DFT results

DFT (r2SCAN) gives KCuAu2S2 [C2/c] a calculated minimum direct energy gap of 1.40 eV.
hybrid DFT (HSE06) gives TlVF6 [P42/mcm] a calculated minimum direct energy gap of 2.91 eV.
hybrid DFT (HSE06) predicts that Nd₂O₂S [#164] (remark: 4f levels left out) has a calculated minimum direct energy gap of 4.49 eV.
hybrid DFT (HSE06) predicts that Nb₂S₄IBr₃ [#8] has a calculated minimum direct energy gap of 1.57 eV.
r2SCAN+rVV10 gives Tl3VCl5 [P63/mcm] a calculated minimum direct energy gap of 1.96 eV.
hybrid DFT (HSE06) gives Na₃Al₂(PO₄)₃ [#9] a calculated minimum direct energy gap of 7.10 eV, a density of 3.06 g/cm³ and an energy above the lowest-energy combination of other phases of 6 meV per atom.
DFT (r2SCAN) predicts that BaCu₂O₂ [#63] has a calculated minimum direct energy gap of 2.12 eV.
hybrid DFT (HSE06) gives NaSn2N3 [Cmc21] a calculated minimum direct energy gap of 1.89 eV.